Calculated properties

r2SCAN run on monoclinic VAuGa (space group C2/m) finished: free-carrier plasma frequency = 3.73 eV, square root of the mean-square Fermi velocity = 5.13 ×10⁵ m/s, interconnect figure of merit ρλ = 20.5 ×10⁻¹⁶ Ω m², minimum plasma frequency = 2.30 eV, largest principal plasma frequency = 4.84 eV, best-axis ρλ = 13.5 ×10⁻¹⁶ Ω m²
r2SCAN+D4 run on tetragonal Li7O2I3 (space group I4/mmm) finished: minimum optical phonon frequency ω_min at the Γ point (imaginary modes negative) = 52.21 cm⁻¹, average electronic part of the relative permittivity = 3.813, directionally averaged long-wavelength refractive index = 1.953
r2SCAN run on CaY3O2N2 (space group C2/m) finished: difference in %R between polarizations (λ = 633 nm) = 38 points, average interband ε2 from 800 to 2500 nm = 1.8, spectrally averaged (700–1350 nm) volume-normalised absorption of a small nanosphere in water = 43.3 μm² per μm³, spectrally averaged (400–700 nm) volume-normalised absorption of a small nanosphere in water = 5.8 μm² per μm³
r2SCANh run on KLiZn3O4 (space group Cm) finished: theoretical Eg (direct) = 3.032 eV
r2SCAN run on Ba4Bi3O10 (space group I4/mmm) finished: 11 component of the elastic stiffness tensor in Voigt notation = 204 GPa, 12 component of the elastic stiffness tensor in Voigt notation = 54.8 GPa, 13 component of the elastic stiffness tensor in Voigt notation = 64.7 GPa, 33 component of the elastic stiffness tensor in Voigt notation = 201 GPa, 44 component of the elastic stiffness tensor in Voigt notation = 46.5 GPa, 66 component of the elastic stiffness tensor in Voigt notation = 47.2 GPa
Boltzmann equation in r2SCAN+U run on Zn2Ni3O8 (space group P4332), temperature: 300 finished: average lattice thermal conductivity at 300 K (r2SCAN+U) = 10.0 W m⁻¹ K⁻¹, lowest directional κL at 300 K (r2SCAN+U, phonon BTE) = 10.02 W m⁻¹ K⁻¹, κL,max/κL,min at 300 K from the r²SCAN+U phonon BTE = 1.00, mean relative phonon linewidth at 300 K (BTE, r2SCAN+U) = 0.95 %, wave-like tunneling fraction of the lattice thermal conductivity at 300 K from the Boltzmann transport equation with r2SCAN+U = 4.80 %
r2SCAN+rVV10 run on orthorhombic CsReCl4 (space group Ama2) finished: theoretical Eg = 1.28 eV
r2SCAN run on Hf4ZrCu (space group P4/mmm) finished: interstitial electron count per f.u. = 0.26